Simulation summary

Cu47 Fe1 Sn16 [Cm], iron dissolved at low concentration by r2SCAN => heat of solution of the dopant 0.64 eV, heat of solution of the dopant at saturation 0.64 eV, change of volume by one atom of the dopant 0.9 Å³, binding energy of the dopant with a vacancy 0.00 eV